| Formula | Space group | Theory | Magnetic moment per atom [μ_B/atom] |
|---|---|---|---|
| ZnMnCaSb$_2$ | P$\bar{3}$m1 | DFT (r2SCAN) | 0.00 |